Compound	Space group	Theory	Result
tetragonal VSiO4	I4_1/amd	DFT-r2SCAN	cell volume V 229.0 Å³; number of formula units Z 4
trigonal In4As	P-3m1	TM	cell volume V (5 atoms) 119.7 Å³
monoclinic Co2PdPt	P2_1/m	MACE-MPA-0 (machine-learned potential)	cell volume V (Z = 2) 108.2 Å³
trigonal TiV8	P-3m1	DFT-PBEsol	cell volume V (Z = 1) 119.8 Å³